Simulation summary

compound	symmetry	case	theory	remark	mean electron effective mass [electron masses]	experiment
Au₄S₄I₃Br	#1	-	rVV10	doubtful: it relaxed to a cell whose proportions differ from the given one's by over 8%	0.53	-
BiAu5S4	P-1	-	r2SCAN meta-GGA	-	0.35	-
Mg2(BO3)F	Pnma	-	r2SCAN meta-GGA	-	0.48	-
BaTiV2O8	P-3m1	-	r2SCAN meta-GGA	-	1.40	-
Zn₅Mg₃S₅Se₃	#156	-	r2SCAN meta-GGA	-	0.19	-
K2LiLuCl6	Fm-3m	-	r2SCAN+rVV10	-	1.60	-
HgZn₂S₂Te	#119	at a pressure of 3 GPa	DFT (PBEsol)	-	0.08	-
Zn₃MgSTe₃	#6	-	SOGGA	-	0.13	-
V₂CoS₄	#12	-	HSE06 hybrid DFT	-	1.30	-
Cs2SnAs2O6	P-3m1	-	r2SCAN meta-GGA	-	0.57	-
BaGa2O4	C2	-	r2SCAN meta-GGA	-	0.38	-
Nb₃LaO₉	#5	-	r2SCAN meta-GGA	-	0.76	-
Nb₆LaK₂Cl₁₈	#148	-	r2SCAN meta-GGA	-	42.00	-
MoYSr₂O₆	#12	-	r2SCAN+U	-	1.10	-
YAsS₄	#2	-	r2SCAN+rVV10	-	0.87	-
Gd3Na2InS6	C2/m	-	r2SCAN meta-GGA	doubtful	0.60	-
C₁₈H₁₀Cl₂	#2	at a pressure of 2 GPa	TASK	doubtful	4.60	-
Hg₂Cd₂MgS₅	#160	at a pressure of 2 GPa	revTPSS	-	0.09	-
4H-SiC	#186	sheared by +2.4% between the [11̄00] and [0001] axes	GLLB-SC	doubtful	0.36	unstrained SiC (4H, P63mc): electron mass = 0.36 m_e (conductivity)
ZrCuNS	#166	-	r2SCAN meta-GGA	-	0.82	-
SnZnNa₂Se₄	#121	at a pressure of 4 GPa	revTPSS	-	0.39	-
Li₂La₃CmSb₂O₁₂	#1	-	r2SCAN meta-GGA	-	1.70	-
InCs₄F₅	#79	-	r2SCAN-L	-	1.02	-
Fr2PtS2	Immm	-	r2SCAN+rVV10	-	1.20	-
CaSbF₅	#9	-	r2SCAN meta-GGA	-	1.10	-
PtTiHfS₆	#156	-	BEEF-vdW	-	1.09	-
InFeO₂Cl₂	#25	-	r2SCAN+U+rVV10	-	7.80	-
K₃CrC₆N₆	#14	-	r2SCAN meta-GGA	-	3.60	-
CsTlCu2Br4	I222	-	DFT (PBEsol)	-	4.56	-
PtZrS₃Se	#6	-	DFT-LDA	-	0.44	-
C₁₂H₁₂BBrCdN₈	#85	-	r2SCAN+rVV10	-	2.80	-
AlIn₃Sc₂N₆	#65	-	r2SCAN meta-GGA	-	0.17	-